Calculated properties

formula  space group  case  functional  remark  result
Pd3MgCa2Sb4  P-4m2, tetragonal  -  DFT (r2SCAN)  -  ρ × λ (worst axis) 61.9 ×10⁻¹⁶ Ω m²
ScCaO2Cl  C2/m, monoclinic  -  DFT (r2SCAN)  -  E_form -3.39 eV atom⁻¹
MgTi3N4  Pm-3m  -  G0W0 from r2SCAN  -  excited-electron lifetime at 2 eV from one-shot GW 3.0 fs; G0W0 electron inelastic mean free path at 2 eV 0.63 nm; G0W0 electron inelastic mean free path at 5 eV 0.5 nm; G0W0 quasiparticle lifetime of holes 2 eV below the Fermi level 9.2 fs; G0W0 hole inelastic mean free path at 2 eV 3.7 nm
Zn5Cu  R32, rhombohedral  -  r2SCAN+rVV10  -  density of states N(E) averaged over approximately EF ± 0.2 eV 0.153 states/eV per atom
cubic MgSe (100) on top of orthorhombic Ca2Ge (001)  -  -  r2SCAN+rVV10  -  interface separation energy 0.78 J/m^2; shortest distance across the interface 2.63 Å; interface dipole (ID) 0.65 eV
cubic KI (110) on top of cubic InP (110)  -  -  r2SCAN+rVV10  -  interface separation energy 0.33 J/m^2; shortest distance across the interface 3.05 Å; interface dipole (ID) -1.51 eV
A15 IrV3  -  W atom occupying an Ir lattice site, 1 in 8  hybrid DFT (HSE06)  doubtful: it includes the strain energy of another functional's geometry  energy of substitution 2.44 eV
K2CaC2O6  R-3m, rhombohedral  electrons  HSE06+SOC  -  maximum PF/τ at room temperature 4.4 ×10¹⁰ W/(m K² s); maximum PF/τ at 600 K 15 ×10¹⁰ W/(m K² s); maximum PF/τ at 900 K 27 ×10¹⁰ W/(m K² s)
CeLa2Na3S6  C2/m, monoclinic  -  r2SCAN+rVV10  -  on-site magnetic moment m_Ce 0.99 Bohr magnetons
WRh2Al  I4/mmm  -  DFT (PBEsol)  -  stiffness matrix element C13 214.9 GPa; stiffness matrix element C33 379.8 GPa; stiffness matrix element C44 96.10 GPa; intraband plasma frequency ωp (isotropic average) 4.694 eV; free-carrier plasma energy in the ab plane 4.961 eV; Drude plasma energy ħω_p along the c axis 4.106 eV
Sn2CdBeAs4  I-4, tetragonal  Sb atom occupying a Sn lattice site, site 2d at 0 0.5 0.75, in the growth that favours it most  r2SCAN+rVV10 with HSE06 band edges  -  formation energy with the Fermi level at midgap 0.59 eV
OsK4O5  C2, monoclinic  (110) facet  DFT (r2SCAN)  may be polar  E_surf 0.28 J/m^2
PtRaCl5  C2/c, monoclinic  -  r2SCAN+rVV10  -  E_above_hull 3 meV atom⁻¹; cohesion energy 3.71 eV atom⁻¹; mass density 5.54 g/cc
Cd2Pt2Mg3  R-3m, rhombohedral  -  DFT (PBEsol)  -  stiffness matrix element C33 110.0 GPa; stiffness matrix element C44 19.97 GPa; Poisson's ratio from the Hill-averaged bulk and shear moduli 0.396; longitudinal sound speed in the polycrystalline material 3.648 km/s; polycrystalline shear wave velocity 1.514 km/s; Debye temperature derived from elastic moduli 192.0 K
NiP2O7  P21  -  r2SCAN+U  -  V/N 11.3 A^3/atom
VMnCuO4  Cmcm, orthorhombic  Ti atom occupying a vanadium lattice site, 1 in 4  PBE0  not the ground state  theoretical largest gap near EF 1.557 eV; theoretical HOMO-LUMO gap 0.954 eV; total magnetic moment per cell 19 Bohr magnetons; largest local magnetic moment (spin contribution) 4.521 Bohr magnetons
Sr5Pt2Ga5  C2/m  -  DFT (r2SCAN)  -  unscreened Drude plasma energy 3.21 eV; lowest principal unscreened plasma frequency 2.27 eV; first (lowest) plasmon energy 11.16 eV; plasmonic quality factor −ε1/ε2 at 633 nm 0.71; solar absorptance at zero transmittance 37 %; T_lum (film thickness 10 nm) 43 %
Ti3NiRh2  P4/mmm  -  DFT (PBEsol)  -  V/N 14.0 A^3/atom
Al3AgZr2  R-3m, rhombohedral  -  DFT (r2SCAN)  -  magnetic ordering (Curie) temperature 216 K; T_MFA 419 K; Curie–Weiss temperature 419 K; width of the magnon spectrum 513 meV
zircon-type VScO4  -  temperature: 300, grain: 20  Boltzmann equation in PET-MAD, on a structure that the potential relaxed and DFT didn't  -  direction-averaged lattice thermal conductivity at room temperature from the phonon BTE with a machine-learning interatomic potential 4.05 W m⁻¹ K⁻¹; lattice thermal conductivity along the most conductive direction at room temperature from the Boltzmann transport equation with a machine-learned potential 4.53 W m⁻¹ K⁻¹; smallest principal value of the MLIP-based BTE lattice thermal conductivity tensor at room temperature 3.82 W m⁻¹ K⁻¹; ratio of κL along the most conductive direction to that along the least conductive at room temperature (Boltzmann transport, ML interatomic potential) 1.19; orientation-averaged phonon thermal conductivity at room temperature excluding phonon-isotope scattering (BTE with MLIP force constants) 4.06 W m⁻¹ K⁻¹; MLIP-predicted mean relative line width of the phonon modes at room temperature from the Peierls-Boltzmann equation 3.76 %
TiCo2Sr3O9  C2, monoclinic  -  r2SCAN+U  -  C46 -5.9 GPa
SnGeTe3  P-31m, trigonal  at 300 K  r2SCAN+rVV10  metallic, and in good metals electrons carry most of the heat; the lattice part leaves out scattering by electrons, so may be too high  a-axis phonon thermal conductivity κph 2.3 W m⁻¹ K⁻¹; lattice contribution to the b-axis thermal conductivity 2.3 W m⁻¹ K⁻¹; lattice thermal conductivity κl in the c direction 0.93 W m⁻¹ K⁻¹
InNiCoCd  F-43m, cubic  -  hybrid DFT (HSE06)  not the ground state  magnetization M 0.44 μB/atom
TiNb2Ga3  Cmmm  -  DFT (PBEsol)  -  density of states N(E) averaged over approximately EF ± 0.2 eV 0.431 states/eV per atom; G_VRH 54.77 GPa; polycrystalline Young's modulus (Hill) 146.7 GPa; Poisson's ratio from the Hill-averaged bulk and shear moduli 0.339; longitudinal sound speed in the polycrystalline material 5.364 km/s; polycrystalline shear wave velocity 2.646 km/s